Calculated properties

With r2SCAN+rVV10, we obtain for C3H4KN7O in P2_1, #4 an energy above hull (E_hull) of 187 meV per atom, a cohesive energy Ec of 4.62 eV per atom and a mass density of 1.90 g/cc.

Calculations on Rb2O2 in Cmce, #64 with DFT-r2SCAN yield a theoretical smallest direct band-gap energy Eg,dir of 2.55 eV.

With DFT-HSE06, we obtain for NiCu2In4 in R-3m, #166 an atomic volume of 19.6 Å3/atom.

Calculations on Hf4CuSi3 in Pmm2 with DFT-r2SCAN yield an unscreened Drude plasma frequency ħω_p of 3.69 eV, a lowest principal unscreened plasma frequency of 2.60 eV, a lowest plasmon energy of 18.12 eV, a solar absorptance αs (opaque) of 48 %, a visible light transmission (VLT) through a 10 nm film of 26 % and a width of the hyperbolic region of 0.00 eV.